{"compound": "PrPd2Ge", "space_group": "No. 62", "method": "r²SCAN", "plasma frequency [eV]": 2.30, "rms Fermi velocity [×10⁵ m/s]": 3.16, "resistivity times mean free path [×10⁻¹⁶ Ω m²]": 31.2, "lowest plasma frequency [eV]": 1.74, "highest plasma frequency [eV]": 2.57, "resistivity times mean free path along best axis [×10⁻¹⁶ Ω m²]": 25.0}
{"compound": "Cs6VCl8", "space_group": "No. 225", "method": "r2SCAN+U+rVV10", "other spins edge below the valence band top [eV]": 2.32, "other spins edge above the conduction band bottom [eV]": 0.07}
{"compound": "BaSrHf2O6", "space_group": "No. 121", "system": "conduction-band electrons", "method": "HSE06 with spin–orbit coupling", "Seebeck coefficient at 600 K (doping 1e+18 per cm³) [μV/K]": -591, "Seebeck coefficient at 600 K (doping 1e+19 per cm³) [μV/K]": -394, "Seebeck coefficient at 600 K (doping 1e+20 per cm³) [μV/K]": -211, "Seebeck coefficient at 600 K (doping 1e+21 per cm³) [μV/K]": -85}
{"compound": "NiPtCu6", "space_group": "No. 129", "method": "SG4", "volume [Å³ per atom]": 12}
{"compound": "Mo2CS2", "space_group": "No. 166", "method": "r2SCAN+rVV10", "density [g/cm³]": 6.09, "energy above competing phases [meV/atom]": 85, "cohesive energy [eV/atom]": 5.76, "states at Fermi level [per eV per atom]": 0.32}
{"compound": "Sr2CuO2Br", "space_group": "No. 166", "system": "Sr antisite on the Cu site (SrCu)", "method": "r2SCAN with HSE06 band edges", "zero phonon line (hole capture at charge 0) [eV]": 3.41, "relaxation energy (hole capture at charge 0) [eV]": 0.54, "mean phonon energy (hole capture at charge 0) [meV]": 39, "lower bound on the Huang Rhys factor (hole capture at charge 0)": 14.1, "classical barrier to nonradiative capture (hole capture at charge 0) [eV]": 3.76, "emission peak if radiative (hole capture at charge 0) [eV]": 2.86}
{"compound": "MgZn3S2Te2", "space_group": "No. 6", "method": "r²SCAN", "remark": "without LO-TO splitting", "highest zone-center phonon frequency [cm⁻¹]": 368}
{"compound": "Ag2CuCoO4", "space_group": "No. 10", "method": "r2SCAN+U", "mean electron effective mass [electron masses]": 0.69}
{"compound": "LaPd6Sb4", "space_group": "No. 187", "method": "r²SCAN", "resistivity times mean free path along worst axis [×10⁻¹⁶ Ω m²]": 28.3}
{"compound": "Cu3Al5", "space_group": "No. 12", "system": "at 16 GPa", "method": "GGA-PBEsol", "volume [Å³ per atom]": 13}
{"compound": "B33 ZrPd", "system": "neutral Pd-site vacancy (VPd), palladium-rich environment", "method": "r²SCAN", "formation energy [eV]": 2.8}
{"compound": "Sr8Mg2Ga", "space_group": "No. 12", "method": "r²SCAN", "formation energy [eV per atom]": -0.1}